Calculated properties

With HSE06, we obtain for the (0 1 0) surface of orthorhombic zinc germanium dinitride (Pna2₁) (outermost layer N, subsurface ZnGe, from the bulk band edges) a surface ionization energy of 6.80 eV.
With r²SCAN+rVV10, we obtain for Cr(110) covered by Sb(0001), lattice match 2 an interface separation energy of 1.81 J m-2, a shortest distance across the interface of 2.68 angstrom and a contact potential difference Φ(Sb) − Φ(Cr) of -0.710 eV.
With r²SCAN+D3(BJ)-ATM, we obtain for a neutral vacant O site (Va_O) (site 3 of 8) in Ti₃NbO₈ (Cm) (36 atoms per supercell) a D(E) averaged from about 0.4 eV below to about 0.4 eV above EF of 0.464 states/eV per atom.
Calculations on AlAuMg₂O₄ (P2/m) with r²SCAN with independent particles and HSE06's gap yield a spread of the absorption onset energy E_onset between polarisations of 2.28 eV, an IPA optical dielectric constant of 4.86, a theoretical maximum solar cell efficiency for a film 500 nm thick of 5.2 % and an optical absorption coefficient α at 589 nm of 0.00 per μm.
Calculations on W₂MnMgO₈ (P1̄) (SL with (m, n) = (2, 2)) with HSE06 (remark: not the ground state) yield a ρ_calc of 7.063 g/cm3, an average nearest-neighbour interatomic distance of 1.870 angstrom, a lattice constant a of 4.758 angstrom, a unit-cell edge length b of 5.736 angstrom, a lattice constant c of 9.907 angstrom and an average distance between Mg and its 6 nearest neighbours of 2.118 angstrom.
With r2SCAN, we obtain for Ti2Ta3B6 (Amm2) a bulk modulus K of 276 GPa.
With AMSET (r²SCAN's bands fitted to HSE06's, with spin-orbit coupling), we obtain for LiNbO3-type ZnGeO3 (R3c) (temperature: 300, bands: hse06, carriers: electrons, doping: 19) a S (AMSET, ne = 10¹⁹ cm⁻³, T = 300 K) of -109 uV/K, a (S²σ)_max (n-type, T = 300 K, AMSET) of 3.5 μW/(cm K²), an AMSET power factor at 300 K and optimal electron doping along the most favourable axis of 3.5 μW/(cm K²), an AMSET n-type PF_best/PF_worst at 300 K and the optimal doping for the best axis of 1.0 and a ZT at optimal n-type doping (T = 300 K, assumed κL) of 0.10.
Calculations on ZnFe₃Ge (R3̄m) with r2SCAN yield a ρ_calc of 7.44 g/cm3.
Calculations on In₂CrTi₃C₂ (P3m1) with r2SCAN yield an average interband contribution to Im(ε) in the 800–2500 nm range of 26.
With GW (G0W0@r²SCAN), we obtain for ZnBaAsF (P4/nmm) a quasiparticle renormalization factor Z at the VBM of 0.78, a spectral weight of the quasiparticle peak at the CBM of 0.80, a bandgap calculated with spin–orbit coupling (SOC) of 1.22 eV and a theoretical Eg^dir (with SOC) of 1.22 eV.
Calculations on P21/m V2O5(001) on I4/mmm Rb2HgO2(101) with r²SCAN+rVV10 yield an interface separation energy of 0.528 J m-2, a shortest distance across the interface of 2.72 angstrom and an interface dipole potential step ΔV of 4.06 eV.
Calculations on TiP₂O₆F₂ (P3̄m1) with HSE06 yield an optical dielectric constant of 2.96, a refractive index (RI) of 1.72, a birefringence Δn of 0.198, a R (below Eg) of 0.070 and an electronic polarizability of 13.0 Å³ per formula unit.
Calculations on SrAuIn2 (Cmcm) with r2SCAN (remark: metallic, and in good metals electrons carry most of the heat) yield a ratio of bulk modulus to shear modulus of 1.88, a speed of longitudinal sound waves of 3.27 km/s, a transverse elastic wave velocity vt of 1.83 km/s, a vm of 2.03 km/s, a θD of 206 K and a κ_min of 0.44 W/m·K.
With r²SCAN+rVV10, we obtain for divanadium pentoxide (Pnma) a mh* along b of 2.1 m₀, a hole eff. mass (a direction) of 3.6 m₀ and an effective mass of holes in the c direction of 5.3 m₀.
Calculations on AuBa₄Se₃ (Pmmm) with r²SCAN+rVV10 yield a total spin moment M_spin with spin–orbit coupling (SOC) of 0.26 μB per formula unit.
Calculations on Zn₄Pd₅Fe (P4/mmm) with r2SCAN yield an unscreened plasma energy of the conduction electrons of 6.01 eV, a minimum Drude plasma frequency over polarization directions of 5.49 eV, a LSPR quality factor −ε′/ε″ (λ = 633 nm) of 0.63, a solar energy absorption of an opaque layer of 34 %, a light transmittance τv of a 10 nm layer of 33 % and a hyperbolic bandwidth of 0.00 eV.
With BEEF-vdW, we obtain for Sn₃AlLa₁₂ (P4/mmm) a theoretical band gap of 0.00 eV.
With r2SCAN, we obtain for Ir₅RuV₂ (Amm2) a shear modulus of elasticity of 196 GPa, an E of 494 GPa, a Poisson's ratio ν of 0.26, a ρ_calc of 17.6 g/cm3, a bulk modulus −V(∂P/∂V) of 342 GPa and a universal anisotropy factor AU of 0.11.
Calculations on ZnIrZr₂ (Fm3̄m) with r2SCAN yield a bulk modulus K of 156 GPa.
With r2SCAN, we obtain for WNa₃N₃ (Cc) an elastic constant C44 of 32.5 GPa, an elastic constant C55 of 30.3 GPa, an elastic constant C66 of 37.1 GPa, an elastic constant C15 of -7.6 GPa, an elastic constant C25 of 2.8 GPa and an elastic constant C35 of 2.3 GPa.
Calculations on BaB₂S₄ (Cccm) with r2SCAN yield a Ba 5p orbital occupancy per atom of 6.0, an occupied Ba 5p band centre relative to the VBM of -12.14 eV, a B 2p orbital occupancy per atom of 2.3, a S 3p orbital occupancy per atom of 4.6 and an occupied S 3p band centre relative to the VBM of -2.49 eV.
Calculations on holes in Pd3P2S8 (P-3m1) with r²SCAN + SOC yield a Seebeck coefficient at 300 K and a carrier concentration of 1e+18 cm⁻³ of 561 uV/K, a Seebeck coefficient at 300 K and a carrier concentration of 1e+19 cm⁻³ of 365 uV/K, a Seebeck coefficient at 300 K and a carrier concentration of 1e+20 cm⁻³ of 188 uV/K and a Seebeck coefficient at 300 K and a carrier concentration of 1e+21 cm⁻³ of 78 uV/K.
Calculations on Pm-3n Nb3Te(110) on Pnnm PtO2(010) with r²SCAN+rVV10 (remark: this method failed a lab check: work of separation) yield an interface separation energy of 9.48 J m-2.
Calculations on AuK₄Br₂Cl (P2/m) with r²SCAN+rVV10 yield a Cl 3p orbital occupancy per atom of 5.8 and an occupied Cl 3p band centre relative to the VBM of -1.90 eV.